DFT results

| Formula | Symmetry | Method | Result |
|---|---|---|---|
| SiC | Ama2 | GFN1-xTB (tight binding) | conventional cell volume (16 atoms) 192.5 Å³ |
| monoclinic Na3Nd2S6Tb | C2/m, No. 12 | r2SCAN meta-GGA | conventional cell volume (24 atoms) 574.3 Å³ |
| tetragonal Lu2O2Sc | I4/mmm, No. 139 | GGA-PBEsol | conventional cell volume 211.3 Å³; number of formula units Z 2; volume per atom 21.13 Å³ |
| orthorhombic ordered Ge1.5Si1.5N4 | Imm2, No. 44 | PET-OMat-S (machine-learned potential) | conventional cell volume (28 atoms) 260.3 Å³; volume per atom 9.295 Å³ |
| rhombohedral Ge2N4Si | R3m, No. 160 | GGA-PBE | conventional cell volume (hexagonal axes) 406.2 Å³; number of atoms in the cell 42 |
| orthorhombic HfNiSi2 | Pmma, No. 51 | PET-MAD-S 1.6 (machine-learned potential) | conventional cell volume 117.6 Å³; number of formula units Z 2 |
| tetragonal calcium tungsten oxide | - | GGA-PBE | conventional cell volume (24 atoms) 325.6 Å³ |
| cubic FeS4Sc2 | Fd-3m, No. 227 | MACE-MPA-0 (machine-learned potential) | conventional cell volume 1162 Å³; number of atoms in the cell 56 |